Simulation summary

Crystal	Space group	Case	Functional	Electronic band gap at the PBE level [eV]
NaFePd2O6	C2/m	compare: mixture	PBE	0.06